HoErO₂S (P3m1, trigonal) was studied in HSE06 (remark: 4f levels left out), where its calculated band gap equals 4.1 eV.
Within LDA, CoNi (Pm3̄m, cubic) is found to have a calculated band gap of 0.0 eV.
zirconium disulphide (P6₃/mmc, hexagonal) was studied in HSE06, where its calculated band gap equals 1.7 eV. As measured, ZrS2 (phase not stated) has a band gap of 1.7 eV (bulk).
Within PBEsol+DMFT, RhIn₃ (P4₂/mnm, tetragonal) (at 8 GPa) is found to have a calculated band gap of 0.0 eV.
Na₃Cr₃SnO₈ (R3̄m, rhombohedral) was studied in HSE06, where its calculated band gap equals 4.7 eV.
Within HSE06, NaCuZnF₆ (P3̄1c, trigonal) is found to have a calculated band gap of 3.8 eV.
Within HSE06, Ca₄MgAl₂Si₃O₁₄ (P1, triclinic) is found to have a calculated band gap of 6.0 eV.
CoCuAl (I4mm) (-0.75% uniaxial strain along [100]) was studied in LDA, where its calculated band gap equals 0.0 eV.